First-principles data

Compound  Symmetry  Functional  Remark  HSE06 frequency of the most intense IR mode [1/cm]
Cd5Te4S  R3m  HSE06  with a line 85% as strong at 142 cm⁻¹  166